Simulation summary

Bi4Po3S3 (space group R3m, rhombohedral) by r2SCAN+rVV10 => enthalpy of formation -0.30 eV atom⁻¹
Rb(H2SeO3)(HSeO3) (space group P212121, orthorhombic) by DFT (LDA) => enthalpy of formation -1.31 eV atom⁻¹
Ba3Lu2In2O9 (space group R32, rhombohedral) by DFT-r2SCAN => enthalpy of formation -2.84 eV atom⁻¹
BaRhBiO6 (space group P-31c, trigonal) by DFT-PBEsol => enthalpy of formation -1.37 eV atom⁻¹
Nb4InC2P (space group P-6m2, hexagonal) by SevenNet-0 (machine-learned potential) => enthalpy of formation -0.63 eV atom⁻¹
InSI (space group Pnma, orthorhombic) by r2SCAN+rVV10 => enthalpy of formation -0.61 eV atom⁻¹
KYSe2 (space group R-3m, rhombohedral) by r2SCAN+rVV10 => enthalpy of formation -2.06 eV atom⁻¹
Zn3Ge3P3Sb2As (space group Cm, monoclinic) by MACE-MPA-0 (machine-learned potential) => enthalpy of formation -0.13 eV atom⁻¹